{"formula": "cubic V7Te", "sg": "#229", "xc": "r²SCAN", "magnetic moment [μB/formula unit]": 0.00}